DFT results

| compound | symmetry | method | remark | result |
|---|---|---|---|---|
| W2TiO7 | I-4m2, #119 | HSE06+D3 | - | unit-cell volume 247.2 Å³; number of formula units Z 2 |
| Al4Ag8Ca | I4/mmm, #139 | DFT (r2SCAN) | - | unit-cell volume (Z = 2) 461.2 Å³ |
| C16H17ClN4OS | P-1 | r2SCAN+rVV10 | - | unit-cell volume (Z = 2) 792.8 Å³ |
| MoW2Ge2Si4 | Fmm2, #42 | rSCAN | - | unit-cell volume 501.9 Å³; number of atoms in the cell 36 |
| Ba2CrNpS6 | C2/m | DFT (r2SCAN) | - | unit-cell volume 483.2 Å³; number of formula units Z 2 |
| ordered Na0.5Li2.5BN2 | P-1, #2 | hybrid DFT (HSE06) | - | unit-cell volume 245.5 Å³; number of atoms in the cell 24 |
| Cs2HgF4 | I4/mmm | DFT (r2SCAN) | - | unit-cell volume 313.0 Å³; number of formula units Z 2; volume per atom 22.36 Å³ |
| Cr2MgO5 | Cmcm, #63 | r2SCAN+rVV10 | - | unit-cell volume (Z = 4) 392.9 Å³; volume per atom 12.28 Å³ |
| ordered Ga0.25Al1.75O3 | R-3, #148 | DFT (r2SCAN) | - | unit-cell volume (hexagonal axes, 120 atoms) 1037 Å³ |
| Zr5HfN6 | P-6m2, #187 | r2SCAN-L | - | unit-cell volume (Z = 1) 144.3 Å³; volume per atom 12.02 Å³ |
| Ag4ZnF6 | P4/mnc | DFT (r2SCAN) | - | unit-cell volume 304.5 Å³; number of formula units Z 2 |
| orthorhombic AlAgO2 | - | DFT (r2SCAN) | - | unit-cell volume (16 atoms) 203.7 Å³ |
| Cu2VZrGe4 | P4mm, #99 | DFT (r2SCAN) | - | unit-cell volume 121.7 Å³; number of atoms in the cell 8 |
| Rb3LaCl6 | C2/m | optB88-vdW | - | unit-cell volume (Z = 2) 732.9 Å³ |
| CaSnF4 | P4/mmm, #123 | SCAN+rVV10 | - | unit-cell volume 88.27 Å³; number of formula units Z 1 |
| TiHfSi | Pnma, #62 | DFT (PBEsol) | - | unit-cell volume 201.8 Å³; number of formula units Z 4; volume per atom 16.82 Å³ |
| Al4PN3 | P-43m | DFT (PBE) | - | unit-cell volume 102.9 Å³; number of atoms in the cell 8; volume per atom 12.86 Å³ |
| RhSb3Se3S5 | Cm, #8 | r2SCAN+D3(BJ) | - | unit-cell volume (Z = 2) 553.3 Å³ |
| A15 PtCr3 | Pm-3n, #223 | DFT (r2SCAN) | doubtful: a missing or small moment may come from starting with too little spin, or none | unit-cell volume 99.64 Å³; number of atoms in the cell 8 |
| KCdP | P63/mmc | DFT (r2SCAN) | - | unit-cell volume 166.5 Å³; number of atoms in the cell 6 |
| AuHgRb2Cl6 | C2/m, #12 | r2SCAN+rVV10 | - | unit-cell volume (Z = 2) 579.8 Å³ |
| Mo3Nb2O14 | P2_1/m, #11 | r2SCAN+U | - | unit-cell volume 1063 Å³; number of atoms in the cell 76 |
| Ga3Hf6Na2N4 | P3m1, #156 | r2SCAN+rVV10 | - | unit-cell volume (Z = 1) 240.2 Å³; volume per atom 16.01 Å³ |
| BaNa4O3 | P3m1, #156 | DFT (PBEsol) | - | unit-cell volume (Z = 2) 250.4 Å³ |